First-principles data

InRu₅Ti₄ [#123] | r²SCAN | ħω_p: 3.81 eV | RMS Fermi velocity: 5.84 ×10⁵ m/s | ρ_0 × λ: 21.6 ×10⁻¹⁶ Ω m² | lowest plasma frequency ω_p: 2.80 eV | Drude plasma energy (maximum over directions): 4.23 eV | ρ_0λ along the best axis: 17.8 ×10⁻¹⁶ Ω m²
Ga₆RuY₂ [#164] | r²SCAN | ħω_p: 3.54 eV | RMS Fermi velocity: 3.73 ×10⁵ m/s | ρ_0 × λ: 16.3 ×10⁻¹⁶ Ω m² | lowest plasma frequency ω_p: 3.31 eV | Drude plasma energy (maximum over directions): 3.96 eV | ρ_0λ along the best axis: 12.2 ×10⁻¹⁶ Ω m²
SnCu₄Cr [#216] | r²SCAN | ħω_p: 3.43 eV | RMS Fermi velocity: 4.49 ×10⁵ m/s | ρ_0 × λ: 20.4 ×10⁻¹⁶ Ω m² | current spin polarization: 70 %
PtCo₂Sc₄ [#166] | r²SCAN | ħω_p: 3.20 eV | RMS Fermi velocity: 3.49 ×10⁵ m/s | ρ_0 × λ: 17.8 ×10⁻¹⁶ Ω m² | lowest plasma frequency ω_p: 3.13 eV | Drude plasma energy (maximum over directions): 3.32 eV | ρ_0λ along the best axis: 16.5 ×10⁻¹⁶ Ω m²
Sc3Ag [Immm] | r²SCAN | ħω_p: 3.08 eV | RMS Fermi velocity: 2.79 ×10⁵ m/s | ρ_0 × λ: 16.1 ×10⁻¹⁶ Ω m² | lowest plasma frequency ω_p: 2.45 eV | Drude plasma energy (maximum over directions): 3.67 eV | ρ_0λ along the best axis: 12.7 ×10⁻¹⁶ Ω m²
Zn₄MoNb [#216] | r²SCAN | ħω_p: 3.54 eV | RMS Fermi velocity: 4.02 ×10⁵ m/s | ρ_0 × λ: 17.0 ×10⁻¹⁶ Ω m²
La3RhC4 [C2/m] | r²SCAN | ħω_p: 2.12 eV | RMS Fermi velocity: 3.77 ×10⁵ m/s | ρ_0 × λ: 44.2 ×10⁻¹⁶ Ω m² | lowest plasma frequency ω_p: 1.79 eV | Drude plasma energy (maximum over directions): 2.60 eV | ρ_0λ along the best axis: 30.3 ×10⁻¹⁶ Ω m²
D0a AlCu₃ | r²SCAN | ħω_p: 8.07 eV | RMS Fermi velocity: 9.85 ×10⁵ m/s | ρ_0 × λ: 7.84 ×10⁻¹⁶ Ω m² | lowest plasma frequency ω_p: 7.42 eV | Drude plasma energy (maximum over directions): 8.95 eV | ρ_0λ along the best axis: 6.75 ×10⁻¹⁶ Ω m²
YHfZn4 [Pmmm] | r²SCAN | ħω_p: 4.49 eV | RMS Fermi velocity: 4.62 ×10⁵ m/s | ρ_0 × λ: 12.2 ×10⁻¹⁶ Ω m² | lowest plasma frequency ω_p: 3.87 eV | Drude plasma energy (maximum over directions): 5.45 eV | ρ_0λ along the best axis: 8.51 ×10⁻¹⁶ Ω m²
TaZr₂C₂ [#15] | r²SCAN | ħω_p: 3.69 eV | RMS Fermi velocity: 4.94 ×10⁵ m/s | ρ_0 × λ: 18.5 ×10⁻¹⁶ Ω m² | lowest plasma frequency ω_p: 3.03 eV | Drude plasma energy (maximum over directions): 4.34 eV | ρ_0λ along the best axis: 13.7 ×10⁻¹⁶ Ω m²
Ru₂NiSc₄ [#166] | r²SCAN | ħω_p: 2.54 eV | RMS Fermi velocity: 3.37 ×10⁵ m/s | ρ_0 × λ: 26.8 ×10⁻¹⁶ Ω m² | lowest plasma frequency ω_p: 2.31 eV | Drude plasma energy (maximum over directions): 2.64 eV | ρ_0λ along the best axis: 25.1 ×10⁻¹⁶ Ω m²
BaCo12B6 [R-3m] | r²SCAN | ħω_p: 2.52 eV | RMS Fermi velocity: 2.55 ×10⁵ m/s | ρ_0 × λ: 23.4 ×10⁻¹⁶ Ω m² | lowest plasma frequency ω_p: 2.05 eV | Drude plasma energy (maximum over directions): 2.73 eV | ρ_0λ along the best axis: 21.1 ×10⁻¹⁶ Ω m²
rock-salt PaAs | r²SCAN | ħω_p: 2.43 eV | RMS Fermi velocity: 2.58 ×10⁵ m/s | ρ_0 × λ: 25.1 ×10⁻¹⁶ Ω m²
Ta6NbIr [Cmmm] | r²SCAN | ħω_p: 5.51 eV | RMS Fermi velocity: 4.67 ×10⁵ m/s | ρ_0 × λ: 8.57 ×10⁻¹⁶ Ω m² | lowest plasma frequency ω_p: 4.89 eV | Drude plasma energy (maximum over directions): 6.33 eV | ρ_0λ along the best axis: 6.73 ×10⁻¹⁶ Ω m²
URbSeS [#160] | r2SCAN+rVV10 | ħω_p: 0.85 eV | RMS Fermi velocity: 3.15 ×10⁵ m/s | ρ_0 × λ: 242 ×10⁻¹⁶ Ω m² | lowest plasma frequency ω_p: 0.21 eV | Drude plasma energy (maximum over directions): 1.03 eV | ρ_0λ along the best axis: 166 ×10⁻¹⁶ Ω m²
RhNb₅Ta₄ [#123] | r²SCAN | ħω_p: 5.88 eV | RMS Fermi velocity: 4.50 ×10⁵ m/s | ρ_0 × λ: 7.13 ×10⁻¹⁶ Ω m² | lowest plasma frequency ω_p: 4.30 eV | Drude plasma energy (maximum over directions): 6.53 eV | ρ_0λ along the best axis: 5.78 ×10⁻¹⁶ Ω m²